First-principles data

monoclinic CuCo3P4O16 in Pm / r²SCAN+U / principal component of the electric field gradient at the copper site -18.6 ×10²¹ V/m² / asymmetry parameter of the electric field gradient at Cu 0.47 / unsigned quadrupole coupling constant (QCC) of Cu 99.0 MHz / highest ν_NQR(Cu) 51.3 MHz
tetragonal IrTa2Ti in P4_2/mmc / DFT-r2SCAN / principal component of the electric field gradient at the titanium site 3.56 ×10²¹ V/m² / asymmetry parameter of the electric field gradient at Ti 0.00 / unsigned quadrupole coupling constant (QCC) of Ti 21.2 MHz / highest ν_NQR(Ti) 4.55 MHz / principal component of the electric field gradient at the tantalum site 19.6 ×10²¹ V/m² / asymmetry parameter of the electric field gradient at Ta 0.25
tetragonal Y4Si2O7S3 in I4_1/amd / DFT-r2SCAN / principal component of the electric field gradient at the silicon site 2.69 ×10²¹ V/m² / asymmetry parameter of the electric field gradient at Si 1
cubic MoCuFr2Cl6 in Fm-3m / r²SCAN+U+rVV10 / principal component of the electric field gradient at the francium site 0.00 ×10²¹ V/m² / principal component of the electric field gradient at the copper site 0.13 ×10²¹ V/m² / asymmetry parameter of the electric field gradient at Cu 0.00 / unsigned quadrupole coupling constant (QCC) of Cu 0.693 MHz / highest ν_NQR(Cu) 0.346 MHz / principal component of the electric field gradient at the molybdenum site 0.00 ×10²¹ V/m²
monoclinic UCs2I4Cl2 in C2/m / r²SCAN+U / principal component of the electric field gradient at the cesium site 1.33 ×10²¹ V/m² / asymmetry parameter of the electric field gradient at Cs 0.75 / unsigned quadrupole coupling constant (QCC) of Cs 0.110 MHz / highest ν_NQR(Cs) 0.022 MHz / principal component of the electric field gradient at the iodine site 14.7 ×10²¹ V/m² / asymmetry parameter of the electric field gradient at I 0.37
monoclinic AuRu2La6 in C2/m / DFT-r2SCAN / principal component of the electric field gradient at the ruthenium site 16.3 ×10²¹ V/m² / asymmetry parameter of the electric field gradient at Ru 0.37 / unsigned quadrupole coupling constant (QCC) of Ru 181 MHz / highest ν_NQR(Ru) 52.9 MHz
SrCaNi4Ge2 in P-6m2 / DFT-r2SCAN / principal component of the electric field gradient at the strontium site -9.72 ×10²¹ V/m² / asymmetry parameter of the electric field gradient at Sr 0.00 / unsigned quadrupole coupling constant (QCC) of Sr 71.7 MHz / highest ν_NQR(Sr) 12.0 MHz / principal component of the electric field gradient at the calcium site -3.58 ×10²¹ V/m² / asymmetry parameter of the electric field gradient at Ca 0.00
orthorhombic GaIrLaCa in Amm2 / DFT-r2SCAN / principal component of the electric field gradient at the calcium site 1.44 ×10²¹ V/m² / asymmetry parameter of the electric field gradient at Ca 0.98 / unsigned quadrupole coupling constant (QCC) of Ca 1.42 MHz / highest ν_NQR(Ca) 0.274 MHz / principal component of the electric field gradient at the lanthanum site -4.94 ×10²¹ V/m²
monoclinic SnZn2Sr2 in C2/m / DFT-r2SCAN / principal component of the electric field gradient at the tin site -1.17 ×10²¹ V/m² / asymmetry parameter of the electric field gradient at Sn 0.80
orthorhombic PtPd3Mn2 in Cmmm / DFT-r2SCAN / principal component of the electric field gradient at the manganese site -0.33 ×10²¹ V/m² / asymmetry parameter of the electric field gradient at Mn 0.55 / unsigned quadrupole coupling constant (QCC) of Mn 2.63 MHz / highest ν_NQR(Mn) 0.749 MHz
KTaCl2F4 in P42/mcm / DFT-r2SCAN / principal component of the electric field gradient at the fluorine site 4.02 ×10²¹ V/m² / asymmetry parameter of the electric field gradient at F 0.50
CaAu4Ga2 in I4/mmm / DFT-r2SCAN / principal component of the electric field gradient at the calcium site 0.78 ×10²¹ V/m² / asymmetry parameter of the electric field gradient at Ca 0.00 / unsigned quadrupole coupling constant (QCC) of Ca 0.772 MHz / highest ν_NQR(Ca) 0.165 MHz / principal component of the electric field gradient at the gallium site -0.76 ×10²¹ V/m²
Ta3AsTe3 in P63/m / DFT-r2SCAN / principal component of the electric field gradient at the tantalum site -5.38 ×10²¹ V/m² / asymmetry parameter of the electric field gradient at Ta 0.48 / unsigned quadrupole coupling constant (QCC) of Ta 413 MHz / highest ν_NQR(Ta) 86.3 MHz / principal component of the electric field gradient at the arsenic site 0.56 ×10²¹ V/m² / asymmetry parameter of the electric field gradient at As 0.00
colquiriite-type LiSAF / DFT-r2SCAN / principal component of the electric field gradient at the lithium site 0.009 ×10²¹ V/m² / asymmetry parameter of the electric field gradient at Li 0.00 / unsigned quadrupole coupling constant (QCC) of Li 0.0083 MHz / highest ν_NQR(Li) 0.0042 MHz / principal component of the electric field gradient at the strontium site -4.41 ×10²¹ V/m² / asymmetry parameter of the electric field gradient at Sr 0.00
tetragonal Mo2VTa in P4/mmm / DFT-r2SCAN / principal component of the electric field gradient at the tantalum site 1.46 ×10²¹ V/m² / asymmetry parameter of the electric field gradient at Ta 0.00 / unsigned quadrupole coupling constant (QCC) of Ta 112 MHz / highest ν_NQR(Ta) 23.9 MHz / principal component of the electric field gradient at the vanadium site -0.58 ×10²¹ V/m² / asymmetry parameter of the electric field gradient at V 0.00
hexagonal ordered Hf0.5Ti0.5Pd2Al in P-6m2 / DFT-r2SCAN / principal component of the electric field gradient at the hafnium site -17.7 ×10²¹ V/m² / asymmetry parameter of the electric field gradient at Hf 0.00 / unsigned quadrupole coupling constant (QCC) of Hf 1446 MHz / highest ν_NQR(Hf) 310 MHz / principal component of the electric field gradient at the titanium site -4.92 ×10²¹ V/m² / asymmetry parameter of the electric field gradient at Ti 0.00
Rh2SnBi in P-6m2 / DFT-r2SCAN / principal component of the electric field gradient at the rhodium site -7.28 ×10²¹ V/m² / asymmetry parameter of the electric field gradient at Rh 0.00 / principal component of the electric field gradient at the tin site 9.62 ×10²¹ V/m² / asymmetry parameter of the electric field gradient at Sn 0.00 / principal component of the electric field gradient at the bismuth site 20.0 ×10²¹ V/m² / asymmetry parameter of the electric field gradient at Bi 0.00
Sc4Ru2CuSn in R-3m / DFT-r2SCAN / principal component of the electric field gradient at the ruthenium site -0.12 ×10²¹ V/m² / asymmetry parameter of the electric field gradient at Ru 0.00 / unsigned quadrupole coupling constant (QCC) of Ru 1.37 MHz / highest ν_NQR(Ru) 0.411 MHz / principal component of the electric field gradient at the copper site 0.69 ×10²¹ V/m² / asymmetry parameter of the electric field gradient at Cu 0.00
tetragonal Ni3Y2P4 in P-4m2 / DFT-r2SCAN / principal component of the electric field gradient at the yttrium site 1.29 ×10²¹ V/m² / asymmetry parameter of the electric field gradient at Y 0.16
trigonal WTiMgO6 in P-31c / DFT-r2SCAN / principal component of the electric field gradient at the magnesium site 0.108 ×10²¹ V/m² / asymmetry parameter of the electric field gradient at Mg 0.00 / unsigned quadrupole coupling constant (QCC) of Mg 0.522 MHz / highest ν_NQR(Mg) 0.157 MHz / principal component of the electric field gradient at the titanium site 1.07 ×10²¹ V/m² / asymmetry parameter of the electric field gradient at Ti 0.00
tetragonal CoMgLa2Sr in P4/mmm / DFT-r2SCAN / principal component of the electric field gradient at the cobalt site -10.0 ×10²¹ V/m² / asymmetry parameter of the electric field gradient at Co 0.00 / unsigned quadrupole coupling constant (QCC) of Co 102 MHz / highest ν_NQR(Co) 21.8 MHz
tetragonal Sc3Co2B2N3 in I4/mmm / DFT-r2SCAN / principal component of the electric field gradient at the cobalt site 3.54 ×10²¹ V/m² / asymmetry parameter of the electric field gradient at Co 0.00 / unsigned quadrupole coupling constant (QCC) of Co 35.9 MHz / highest ν_NQR(Co) 7.70 MHz / principal component of the electric field gradient at the boron site -0.86 ×10²¹ V/m² / asymmetry parameter of the electric field gradient at B 0.00
orthorhombic HfSr2Se4 in Pbam / r²SCAN+rVV10 / principal component of the electric field gradient at the strontium site -4.42 ×10²¹ V/m² / asymmetry parameter of the electric field gradient at Sr 0.88 / unsigned quadrupole coupling constant (QCC) of Sr 32.6 MHz / highest ν_NQR(Sr) 5.07 MHz / principal component of the electric field gradient at the hafnium site -20.7 ×10²¹ V/m² / asymmetry parameter of the electric field gradient at Hf 0.30
tetragonal PdSrGe2Si in I4mm / DFT-r2SCAN / principal component of the electric field gradient at the strontium site 2.41 ×10²¹ V/m² / asymmetry parameter of the electric field gradient at Sr 0.00 / unsigned quadrupole coupling constant (QCC) of Sr 17.8 MHz / highest ν_NQR(Sr) 2.96 MHz / principal component of the electric field gradient at the palladium site -3.84 ×10²¹ V/m² / asymmetry parameter of the electric field gradient at Pd 0.00
rhombohedral Y2SeF4 in R-3m / DFT-r2SCAN / principal component of the electric field gradient at the yttrium site 2.33 ×10²¹ V/m² / asymmetry parameter of the electric field gradient at Y 0.00 / principal component of the electric field gradient at the selenium site -0.47 ×10²¹ V/m² / asymmetry parameter of the electric field gradient at Se 0.00
TaNb6Ir in Cmmm / DFT-r2SCAN / principal component of the electric field gradient at the tantalum site 19.5 ×10²¹ V/m² / asymmetry parameter of the electric field gradient at Ta 0.18 / unsigned quadrupole coupling constant (QCC) of Ta 1491 MHz / highest ν_NQR(Ta) 318 MHz
SrSb2F10 in Cc / r²SCAN+rVV10 / principal component of the electric field gradient at the strontium site -4.47 ×10²¹ V/m² / asymmetry parameter of the electric field gradient at Sr 0.70 / unsigned quadrupole coupling constant (QCC) of Sr 33.0 MHz / highest ν_NQR(Sr) 5.27 MHz
monoclinic Zn5Pd2Ba5 in C2/m / DFT-r2SCAN / principal component of the electric field gradient at the palladium site 5.95 ×10²¹ V/m² / asymmetry parameter of the electric field gradient at Pd 0.32 / unsigned quadrupole coupling constant (QCC) of Pd 94.9 MHz / highest ν_NQR(Pd) 27.9 MHz
cubic Cd3CaO4 in Pm-3m / DFT-r2SCAN / principal component of the electric field gradient at the calcium site 0.00 ×10²¹ V/m² / principal component of the electric field gradient at the cadmium site 0.34 ×10²¹ V/m² / asymmetry parameter of the electric field gradient at Cd 0.00
TaAs2 in C2/m / DFT-r2SCAN / principal component of the electric field gradient at the tantalum site -15.6 ×10²¹ V/m² / asymmetry parameter of the electric field gradient at Ta 0.37 / unsigned quadrupole coupling constant (QCC) of Ta 1195 MHz / highest ν_NQR(Ta) 252 MHz
orthorhombic PbSrBa in Pnma / DFT-r2SCAN / principal component of the electric field gradient at the barium site 5.16 ×10²¹ V/m² / asymmetry parameter of the electric field gradient at Ba 0.44 / unsigned quadrupole coupling constant (QCC) of Ba 29.4 MHz / highest ν_NQR(Ba) 15.2 MHz / principal component of the electric field gradient at the strontium site 1.67 ×10²¹ V/m² / asymmetry parameter of the electric field gradient at Sr 0.08
monoclinic Sc6PTe3S2 in C2/m / DFT-r2SCAN / principal component of the electric field gradient at the phosphorus site -0.17 ×10²¹ V/m² / asymmetry parameter of the electric field gradient at P 0.07 / principal component of the electric field gradient at the sulfur site -1.05 ×10²¹ V/m² / asymmetry parameter of the electric field gradient at S 0.04 / unsigned quadrupole coupling constant (QCC) of S 1.77 MHz / highest ν_NQR(S) 0.885 MHz